Computed values

Task: estimate the r2SCAN+DMFT at 600 K with no U on the anions, paramagnetic, with an assumed rate for phonons result for AcVO3 in Pm-3m (double counting: following, bands: r2scan, kelvin: 600).
Answer: ρ (paramagnetic, DMFT, T = 600 K) 182 uOhm cm